Calculated properties

[r2SCAN+rVV10] C16H12BrNO (space group #2): EFG Vzz (O) = -12.6 ×10²¹ V/m², (Vxx − Vyy)/Vzz at the O site = 0.66, magnitude of CQ(O) = 7.80 MHz, O NQR frequency ν_NQR (highest line) = 2.18 MHz, EFG Vzz (N) = -4.76 ×10²¹ V/m², (Vxx − Vyy)/Vzz at the N site = 0.64
[r2SCAN] Sn3Ir2RuMg3 (space group #189): Ru-4d N(EF) per eV per Ru atom = 0.70, Ir-5d N(EF) per eV per Ir atom = 0.53, Sn-5s N(EF) per eV per Sn atom = 0.069, Sn-5p N(EF) per eV per Sn atom = 0.48